DFT results

With DFT-LDA, we obtain for ZnCdSi2Sb4 [No. 82] a unit cell volume of 443.8 Å³ and a number of formula units Z of 2.

With MACE-MPA-0 (machine-learned potential), we obtain for NbLiO3 [No. 12] a cell volume V (20 atoms) of 253.3 Å³.

Calculations on Ba3Sr2Ca2In4 [P-3m1] with r2SCAN meta-GGA yield a cell volume V (11 atoms) of 443.7 Å³.

With r2SCAN+rVV10, we obtain for FeNi2Cl7 [No. 1] a unit cell volume of 416.6 Å³ and a number of formula units Z of 2.

Calculations on Be4ZnTe4Se [No. 160] with HSE06 hybrid DFT yield a unit cell volume (hexagonal axes, 60 atoms) of 1350 Å³.

Calculations on MgIrNiIn [F-43m] with DFT (PBEsol) yield a conventional cell volume of 240.9 Å³ and a number of formula units Z of 4.

With r2SCAN+rVV10, we obtain for InBiTlF7 [No. 8] a cell volume (Z = 2) of 304.2 Å³.

With MACE-MPA-0 (machine-learned potential), we obtain for PbSi4CGe4 [No. 44] a cell volume (Z = 2) of 419.4 Å³ and a volume per atom of 20.97 Å³.

With HSE06 hybrid DFT, we obtain for Cd4SSeTe2 [Amm2] a cell volume V of 497.7 Å³, a number of formula units Z of 2 and a volume per atom of 31.10 Å³.

Calculations on LuOI [No. 129] with r2SCAN+rVV10 yield a volume of the unit cell (6 atoms) of 135.2 Å³.

With PET-OMAD-S (machine-learned potential), we obtain for PdGaCl6 [P-1] a volume of the unit cell (8 atoms) of 167.8 Å³ and a volume per atom of 20.98 Å³.

With rev-vdW-DF2, we obtain for SnTaSe4 [No. 10] a unit cell volume of 153.9 Å³ and a number of formula units Z of 1.

With DFT (PBEsol), we obtain for Cd4PbTe5 [R3m] a unit cell volume (hexagonal axes, Z = 3) of 1089 Å³.

With r2SCAN+rVV10, we obtain for PbCaRb2Cl6 [No. 14] a volume of the conventional unit cell (20 atoms) of 618.8 Å³ and a volume per atom of 30.94 Å³.

Calculations on ZrAuGa [F-43m] with r2SCAN meta-GGA yield a volume of the unit cell of 245.8 Å³ and a number of formula units Z of 4.

With r2SCAN+rVV10, we obtain for YNi2Si2 [I4/mmm] a cell volume (10 atoms) of 146.8 Å³ and a volume per atom of 14.68 Å³.